Within DFT (r2SCAN), ScPd2Sb (I4/mmm, tetragonal) is found to have a Sc 3d contribution to N(EF) in states per eV per Sc atom of 0.33, a Pd 4d contribution to N(EF) in states per eV per Pd atom of 0.094, a Sb 5s contribution to N(EF) in states per eV per Sb atom of 0.040 and a Sb 5p contribution to N(EF) in states per eV per Sb atom of 0.060.